HSE06 + SOC run on BaAl2Si2O8 (P2_1/c), CB electrons finished: Seebeck coefficient at 300 K and a carrier concentration of 1e+18 cm⁻³ = -396 μV/K, Seebeck coefficient at 300 K and a carrier concentration of 1e+19 cm⁻³ = -206 μV/K, Seebeck coefficient at 300 K and a carrier concentration of 1e+20 cm⁻³ = -64 μV/K